Simulation summary

Formula & Space group & Method & Remark & Result \\
\hline
V$_3$SCl$_7$ & #8 & r2SCAN+U+rVV10 & - & volume of the unit cell 482.0 Å³; number of atoms in the cell 22 \\
CdZn$_4$Se$_4$Te & #44 & MACE-MPA-0+D3(BJ) (machine-learned potential) & - & volume of the unit cell 499.7 Å³; number of formula units Z 2; volume per atom 24.98 Å³ \\
Tc$_2$P$_3$ & #12 & r²SCAN & - & volume of the unit cell 286.8 Å³; number of formula units Z 4 \\
In$_3$GaP$_2$As$_2$ & #8 & PET-MAD-S 1.6 (machine-learned potential) & - & volume of the unit cell 409.6 Å³; number of formula units Z 2; volume per atom 25.60 Å³ \\
vacancy-ordered double perovskite rubidium hexachlorostannate(IV) & - & GGA-PBEsol & - & volume of the unit cell (36 atoms) 1031 Å³ \\
Ga3Al2Sb3Bi2 & R3m & GGA-PBEsol & - & volume of the unit cell (hexagonal axes, 30 atoms) 898.9 Å³; volume per atom 29.96 Å³ \\
K2TeAt6 & I4/m & r²SCAN & - & volume of the unit cell 834.9 Å³; number of formula units Z 2 \\
manganous oxide & #119 & rigid-ion Morse (force field) & doubtful & volume of the unit cell (4 atoms) 55.95 Å³; volume per atom 13.99 Å³ \\
Zr$_3$Co$_2$In$_7$ & #65 & r²SCAN & - & volume of the unit cell (24 atoms) 501.4 Å³ \\
Ge3Si & P3m1 & GGA-PBE & - & volume of the unit cell 183.6 Å³; number of formula units Z 2; volume per atom 22.94 Å³ \\
CrMn7Si2B3 & Pmmn & r²SCAN & - & volume of the unit cell (Z = 2) 276.1 Å³ \\
Mo3Si2 & P4/mbm & r²SCAN & - & volume of the unit cell (10 atoms) 142.3 Å³ \\
hcp elemental cadmium & - & HSE & - & volume of the unit cell (2 atoms) 44.09 Å³ \\
K2RaTa2O7 & I4/mmm & r²SCAN & - & volume of the unit cell 359.0 Å³; number of formula units Z 2 \\
Mg$_2$Y$_6$N & #225 & HSE & - & volume of the unit cell 968.3 Å³; number of atoms in the cell 36 \\
GeBiSbSe$_4$ & #160 & rev-vdW-DF2 & - & volume of the unit cell (hexagonal axes, 21 atoms) 560.0 Å³ \\
La2MnPdO6 & R-3 & r2SCAN+U & - & volume of the unit cell (hexagonal axes) 375.9 Å³; number of formula units Z 3 \\
Ti5SiO12 & P1 & MACE-MPA-0 (machine-learned potential) & - & volume of the unit cell 340.6 Å³; number of atoms in the cell 18 \\
Ba8ZrTi7O24 & I4mm & HSE & - & volume of the unit cell 1047 Å³; number of formula units Z 2 \\
BaAuCu & #187 & HSE & - & volume of the unit cell 81.64 Å³; number of formula units Z 1; volume per atom 27.21 Å³ \\
Al3B3N5Sb & Cm & GGA-PBEsol & - & volume of the unit cell (Z = 2) 267.0 Å³ \\
yttrium trichloride & #12 & RPBE & - & volume of the unit cell 637.8 Å³; number of formula units Z 4 \\
YInN$_2$ & #12 & r²SCAN & - & volume of the unit cell 328.8 Å³; number of atoms in the cell 24; volume per atom 13.70 Å³ \\
tristrontium diarsenate & #166 & HSE & - & volume of the unit cell (hexagonal axes, 39 atoms) 546.0 Å³; volume per atom 14.00 Å³ \\
K6Na3Al3Sb2As4 & Ibam & r2SCAN+rVV10 & - & volume of the unit cell 2050 Å³; number of atoms in the cell 72 \\
Rh4CuAl5 & P4/mmm & GGA-PBEsol & - & volume of the unit cell 130.8 Å³; number of atoms in the cell 10; volume per atom 13.08 Å³ \\
YNi4Sn & Cmmm & HSE & - & volume of the unit cell 180.4 Å³; number of formula units Z 2 \\
Co$_2$Pt & #71 & r²SCAN & - & volume of the unit cell 75.12 Å³; number of formula units Z 2 \\
Bi$_2$Hg$_4$TaO$_3$F$_7$ & #7 & r2SCAN+rVV10 & - & volume of the unit cell (34 atoms) 531.4 Å³ \\
Sc$_3$ReC$_4$ & #71 & GGA-PBE & - & volume of the unit cell 187.2 Å³; number of atoms in the cell 16; volume per atom 11.70 Å³ \\
PdPt5Ga2 & I4/mmm & GGA-PBE & - & volume of the unit cell 244.2 Å³; number of formula units Z 2 \\
Sc$_4$Rh$_2$PtZn & #166 & r²SCAN & - & volume of the unit cell (hexagonal axes, 24 atoms) 414.5 Å³; volume per atom 17.27 Å³ \\